Within r2SCAN, ScPt3Ge2 in C2/m is found to have an electrons per atom (filled shells, Ge 4p) of 3.0 and a band centre from the Fermi level (filled shells, Ge 4p) of -4.48 eV. Within r2SCAN+U, Na2BiCrF8 in Cmmm is found to have an electrons per atom (filled shells, Bi 6s) of 1.9, a band centre from the valence band top (filled shells, Bi 6s) of -8.17 eV, an electrons per atom (filled shells, Bi 6p) of 0.9, a band centre from the valence band top (filled shells, Bi 6p) of -4.86 eV, an electrons per atom (filled shells, Cr 3d) of 3.8 and a band centre from the valence band top (filled shells, Cr 3d) of -2.09 eV. Within r2SCAN, CsRb6Au2O in P1 is found to have an electrons per atom (filled shells, O 2p) of 5.3 and a band centre from the Fermi level (filled shells, O 2p) of -1.76 eV. TlAgPuTe₃ in Cmcm was studied in r2SCAN+rVV10, where its electrons per atom (filled shells, Pu 5f) equals 5.2, its band centre from the valence band top (filled shells, Pu 5f) equals -1.25 eV, its electrons per atom (filled shells, Te 5s) equals 1.7, its band centre from the valence band top (filled shells, Te 5s) equals -10.45 eV, its electrons per atom (filled shells, Te 5p) equals 4.3 and its band centre from the valence band top (filled shells, Te 5p) equals -1.84 eV.